According to HSE06+D3, orthorhombic Bi2O5Sr2 (Pnma, no. 62) has a volume of the unit cell of 650.5 Å³ and a number of formula units Z of 4.